Calculations on Co1 Cs2 O5 Si1 [Aem2] with DFT-r2SCAN yield a unit-cell volume (Z = 4) of 717.5 Å³.
Calculations on O9 Sr3 W2 [C2/c] with DFT-r2SCAN yield a unit-cell volume (Z = 4) of 724.1 Å³ and a volume per atom of 12.93 Å³.
With DFT-PBEsol, we obtain for As4 Ga3 In1 [Amm2] a unit-cell volume of 405.6 Å³ and a number of formula units Z of 2.
Calculations on Al1 Mo2 Ta1 W4 [P4/mmm] with DFT-r2SCAN yield a unit-cell volume (8 atoms) of 127.8 Å³.
With DFT-PBE, we obtain for Bi1 Li2 Nb1 O6 [R-3] a unit-cell volume (hexagonal axes, Z = 3) of 347.1 Å³.
Calculations on BaNaN [I4mm] with DFT-HSE06 yield a unit-cell volume (Z = 2) of 123.4 Å³.
With GFN1-xTB (tight binding), we obtain for Al1 B7 N8 [Cmm2] (remark: doubtful: it relaxed to a cell whose proportions differ from the given one's by over 8%) a unit-cell volume of 330.2 Å³ and a number of atoms in the cell of 32.
Calculations on L21 Mn2VGa with revTPSS yield a unit-cell volume (Z = 4) of 190.4 Å³ and a volume per atom of 11.90 Å³.